DFT results

Within MACE-MPA-0 (machine-learned potential), Y$_2$Ru$_3$Cu in R$\bar{3}$m, No. 166 is found to have a lowest optical phonon frequency at Γ (imaginary shown as negative) of 70.69 cm^-1. tetragonal Pt$_2$Si (under biaxial strain of -2.4% in the (100) plane) was studied in BLYP, where its lowest optical phonon frequency at Γ (imaginary shown as negative) equals 121.7 cm^-1. AgCoP in F$\bar{4}$3m, No. 216 was studied in GGA-PBEsol, where its lowest optical phonon frequency at Γ (imaginary shown as negative) equals 183.7 cm^-1. Within GGA-PBEsol, BaMgAgBi in F-43m is found to have a lowest optical phonon frequency at Γ (imaginary shown as negative) of 56.07 cm^-1. Ba2BiNbO6 in R-3 (+1% biaxial strain in the (0001) plane) was studied in GGA-PBEsol, where its lowest optical phonon frequency at Γ (imaginary shown as negative) equals 47.13 cm^-1, its mean clamped-ion dielectric constant equals 6.081, its n$_{avg}$ (long-wavelength limit, mean over directions) equals 2.466 and its birefringence (n$_e$ − n$_o$) equals -0.032. Within r²SCAN, LiScSn$_2$O$_6$ in R3, No. 146 is found to have a lowest optical phonon frequency at Γ (imaginary shown as negative) of 173.7 cm^-1, a mean clamped-ion dielectric constant of 4.042, a n$_{avg}$ (long-wavelength limit, mean over directions) of 2.010 and a birefringence (n$_e$ − n$_o$) of -0.037. Ge5Si3 in Pm (+2.4% biaxial strain in the (001) plane) was studied in GFN1-xTB (tight binding), where its lowest optical phonon frequency at Γ (imaginary shown as negative) equals 57.59 cm^-1. Within r²SCAN, Mg2Hg3Se3Te2 in R3m (-1.5% biaxial strain in the (0001) plane) is found to have a lowest optical phonon frequency at Γ (imaginary shown as negative) of 15.01 cm^-1.